Task: estimate the r²SCAN+rVV10 shifted to the HSE06 gap result for InLa5Se8 [I-4].
Answer: refractive index at 589 nm (across c) 3.32 and refractive index at 589 nm (along c) 3.31

Task: estimate the r²SCAN+rVV10 with HSE06 band edges result for P42/mnm ZnF2(100) on P42/mnm SnO2(100), fit 2.
Answer: valence offset (film less substrate) -1.14 eV and conduction offset (film less substrate) 2.16 eV

Q: What does r2SCAN meta-GGA give for Au2V3 [I4/mmm]?
A: The bulk modulus is 146 GPa.

Task: estimate the HSE06 hybrid DFT result for a neutral zinc vacancy defect (Vac_Zn) (site 4 of 6) in Zn3SSe2 [P3m1] (36-atom host supercell) (remark: doubtful: the moment doesn't fit the electron count, so bands are partly filled on this k-mesh).
Answer: computed widest gap near the Fermi level 2.481 eV, computed gap between filled and empty levels 0.000 eV, net spin moment of the cell 0.500 μB and largest spin moment on one atom 0.065 μB

Task: estimate the rMS-RPBEl result for Rb2Ag2TiSe4 [C222].
Answer: volume 31.2 Å³/atom

Task: estimate the PBEsol+DMFT at 600 K with J = 0.62 eV and a fixed double counting result for FeIr4 [I4/m] (j: 0.62, double counting: fixed, bands: pbesol, kelvin: 600).
Answer: magnetic ions' share of the states at the poorer edge of the gap by DMFT, taken as 0 if there is no gap or a wide band sets it 0.00 %

Task: estimate the r²SCAN+rVV10 result for the (010) surface of Ca2ScO3 [Immm].
Answer: surface energy 0.82 J/m2

Q: What does GAM give for the (001) surface of GaAlP2 [P21/m] (12.9 Å film) (remark: doubtful: it includes the strain energy of another functional's geometry)?
A: The surface energy is 0.32 J/m2.

Q: What does r2SCAN meta-GGA give for pseudocubic Si3P4 [P-43m]?
A: The shear modulus is 61.6 GPa, the Young's modulus is 146 GPa, the Poisson ratio is 0.19, the density is 2.63 g/cm³, the hydrostatic bulk modulus is 78.4 GPa and the universal anisotropy index is 0.38.

Task: estimate the r2SCAN meta-GGA result for GaMn2V2 [I4mm].
Answer: mean interband ε2 from 800 to 2500 nm 20

Q: What does EAM (force field) give for Pd7Au5 [C2/m]?
A: The volume is 15.7 Å³/atom.

Q: What does GGA-PBEsol give for AlIn2P2As [I-4m2]?
A: The volume is 24.4 Å³/atom.

Q: What does r²SCAN+rVV10 with HSE06 band edges give for a lithium-on-beryllium substitution (Li_Be) in SiS2-type beryllium iodide (remark: further charges may be stable)?
A: The unpaired electrons (charge 0) is 1 and the unpaired electrons (charge -1) is 0.00.

Q: What does r2SCAN meta-GGA give for SrNi5Sb3 [Cmcm]?
A: The field gradient Vzz (Sr) is 0.28 ×10²¹ V/m², the field gradient's asymmetry (Sr) is 0.49, the quadrupole coupling size (Sr) is 2.08 MHz and the highest NQR line (Sr) is 0.340 MHz.

Task: estimate the r2SCAN meta-GGA result for SnFeMnNb [F-43m].
Answer: largest spin moment within a sphere 2.94 μB

Task: estimate the r2SCAN meta-GGA result for WZrSi [Ima2].
Answer: energy of formation -0.42 eV/atom

Q: What does HSE06 hybrid DFT give for a randomly mixed alloy of Sc0.631Y0.369N [Fm-3m]?
A: The computed band gap with spin-orbit coupling is 1.01 eV, the least direct gap at the points calculated is 1.77 eV and the computed gap bowing is -0.14 eV.

Task: estimate the HSE06 hybrid DFT result for Cd6Sr2RaAs6 [P-31m].
Answer: density 6.264 g/cm³, mean distance to the nearest neighbour 2.819 Å, lattice constant a 7.825 Å, lattice constant c 7.625 Å, mean distance from Ra to its 6 nearest neighbours 3.300 Å and mean distance from Sr to its 6 nearest neighbours 3.253 Å

Q: What does r2SCAN meta-GGA give for SnGaZr4N2 [P-6m2]?
A: The states at the Fermi level is 0.41 per eV per atom.

Q: What does r2SCAN meta-GGA give for PdSrTeO6 [P312]?
A: The largest Pockels coefficient is 1.22 pm/V, the largest n3r is 14.1 pm/V and the largest n3r over the permittivity along the field is 1.29 pm/V.

Q: What does r2SCAN meta-GGA give for Nb2TiUO10 [Fddd]?
A: The highest phonon frequency is 1014 cm-1, the highest longitudinal phonon frequency at gamma is 1014 cm-1, the mean phonon frequency is 367 cm-1, the Debye temperature of the mean phonon frequency is 703 K, the widest phonon gap is 27 cm-1 and the zero point energy is 68.2 meV/atom.

Q: What does r²SCAN+U give for V2ZnCaO6 [P-1]?
A: The computed band gap is 0.96 eV.

Q: What does r2SCAN meta-GGA give for Nb2IrPd [P4/mmm]?
A: The mean Bader charge (Nb) is 1.07 e, the mean Bader charge (Ir) is -1.31 e and the mean Bader charge (Pd) is -0.83 e.

Task: estimate the r²SCAN+U result for V9Ti2O12 [C2].
Answer: shear modulus 85 GPa and Young's modulus 217 GPa